{"formula": "Mg₂ScPd₂ intermetallic", "sg": "C2/m", "xc": "MS-B86bl", "volume of the unit cell (Z = 2) [Å³]": 179.1}
{"formula": "Sr₄As₂N", "sg": "I4/mmm", "xc": "PET-OMat-S (machine-learned potential)", "unit cell volume (14 atoms) [Å³]": 402.8, "volume per atom [Å³]": 28.77}
{"formula": "ScAg₄Sn intermetallic", "sg": "F4̄3m", "xc": "r2SCAN meta-GGA", "cell volume V [Å³]": 470.5, "number of atoms in the cell": 24, "volume per atom [Å³]": 19.60}
{"formula": "cesium cobalt oxide (CsCoO₂)", "sg": "C2/c", "xc": "r2SCAN+U+rVV10", "cell volume V (Z = 4) [Å³]": 314.7}
{"formula": "aluminum gallium arsenide (AlGaAs₂)", "sg": "P3m1", "xc": "PET-OMAD-S+D3(BJ) (machine-learned potential)", "cell volume (4 atoms) [Å³]": 88.54}
{"formula": "Mo₅Cr₃ intermetallic", "sg": "Cmmm", "xc": "DFT (PBEsol)", "cell volume (16 atoms) [Å³]": 221.7}
{"formula": "antifluorite K₂Se", "xc": "PET-OMAD-S (machine-learned potential)", "volume of the conventional unit cell [Å³]": 441.1, "number of formula units Z": 4}
{"formula": "CSe₂", "sg": "Cmce", "xc": "HSE06+D3", "remark": "doubtful: two programs disagree under rVV10", "unit-cell volume (12 atoms) [Å³]": 396.9, "volume per atom [Å³]": 33.08}
{"formula": "Mo₄S₃Se₃Te₂", "sg": "Pm", "xc": "PBE+D3(BJ)", "unit cell volume [Å³]": 237.5, "number of atoms in the cell": 12}
{"formula": "Heusler Ni2MnSn", "sg": "Fm-3m", "xc": "DFT (PBEsol)", "unit cell volume [Å³]": 211.9, "number of formula units Z": 4}
{"formula": "niobium tungsten selenide (NbW₃Se₈)", "sg": "Imm2", "xc": "GFN1-xTB (tight binding)", "unit cell volume (24 atoms) [Å³]": 443.3}
{"formula": "ruthenium palladium iridium silicide (RuPd₃Ir₂Si₃)", "sg": "Ima2", "xc": "PET-OMat-S (machine-learned potential)", "volume of the unit cell (36 atoms) [Å³]": 516.7}
{"formula": "orthorhombic GdScO₃", "xc": "rigid-ion Morse (force field)", "cell volume V [Å³]": 254.0, "number of formula units Z": 4}
{"formula": "Sr3SSe2", "sg": "P-3m1", "xc": "PET-OMat-S+D3(BJ) (machine-learned potential)", "unit cell volume (6 atoms) [Å³]": 173.9, "volume per atom [Å³]": 28.98}
{"formula": "CaIn intermetallic", "sg": "Pm3̄m", "xc": "DFT (PBEsol)", "unit cell volume (Z = 1) [Å³]": 54.66, "volume per atom [Å³]": 27.33}
{"formula": "Sc2AgAl", "sg": "Fm-3m", "xc": "DFT-LDA", "cell volume [Å³]": 301.3, "number of atoms in the cell": 16}
{"formula": "marcasite FeTe2", "sg": "Pnnm", "xc": "PET-OMat-S (machine-learned potential)", "unit cell volume [Å³]": 127.6, "number of formula units Z": 2, "volume per atom [Å³]": 21.26}
{"formula": "iron rhodium fluoride (FeRhF₆)", "sg": "R3̄", "xc": "r2SCAN meta-GGA", "unit-cell volume (hexagonal axes) [Å³]": 290.9, "number of formula units Z": 3}
{"formula": "lead tantalum oxide (PbTaO₄)", "sg": "C2/c", "xc": "r2SCAN+rVV10", "conventional cell volume (Z = 8) [Å³]": 646.6}
{"formula": "cubic double perovskite Sr₂MnTeO₆", "xc": "MACE-MPA-0 (machine-learned potential)", "remark": "not the ground state", "unit cell volume [Å³]": 549.2, "number of atoms in the cell": 40}
{"formula": "Y₃Ir₂Zn intermetallic", "sg": "P4/mmm", "xc": "HSE06 hybrid DFT", "unit cell volume [Å³]": 124.7, "number of formula units Z": 1, "volume per atom [Å³]": 20.78}
{"formula": "CuO", "sg": "Cmce", "xc": "MACE-MPA-0 (machine-learned potential)", "remark": "doubtful: it relaxed to a cell whose proportions differ from the given one's by over 8%", "volume of the conventional unit cell [Å³]": 179.3, "number of atoms in the cell": 16}
{"formula": "Zr4InC2Se", "sg": "P-6m2", "xc": "vdW-DF3-opt1", "cell volume V (Z = 1) [Å³]": 137.0, "volume per atom [Å³]": 17.12}
{"formula": "Ta₂SiC", "sg": "P6₃/mmc", "xc": "PET-MAD-S 1.6 (machine-learned potential)", "unit-cell volume (8 atoms) [Å³]": 109.8}
{"formula": "zirconium titanium oxide (ZrTiO₄)", "sg": "Pmn2₁", "xc": "rigid-ion Morse (force field)", "conventional cell volume [Å³]": 231.5, "number of atoms in the cell": 12, "volume per atom [Å³]": 19.29}
{"formula": "In4Sn4Bi3Sb", "sg": "P-43m", "xc": "PET-OMAD-S (machine-learned potential)", "unit cell volume [Å³]": 384.3, "number of formula units Z": 1}
{"formula": "SnSeS", "sg": "P21/m", "xc": "r2SCAN+rVV10", "volume of the conventional unit cell [Å³]": 148.7, "number of formula units Z": 2, "volume per atom [Å³]": 24.79}
{"formula": "Ga₄Al₂As₅P", "sg": "P1", "xc": "DFT (PBEsol)", "unit cell volume [Å³]": 267.6, "number of atoms in the cell": 12}
{"formula": "Hf4In3C2", "sg": "P-6m2", "xc": "r2SCAN meta-GGA", "unit cell volume (Z = 1) [Å³]": 167.5}
{"formula": "Cs₂K₂OCl₂", "sg": "I4/mmm", "xc": "r2SCAN+rVV10", "cell volume V (14 atoms) [Å³]": 448.6}
{"formula": "yttrium iridium boride (YIr₂B₂)", "sg": "Fddd", "xc": "HSE12s", "unit-cell volume [Å³]": 573.8, "number of atoms in the cell": 40}
{"formula": "TiTaAl₆ intermetallic", "sg": "C2/m", "xc": "PET-OMat-S (machine-learned potential)", "conventional cell volume (Z = 2) [Å³]": 254.6}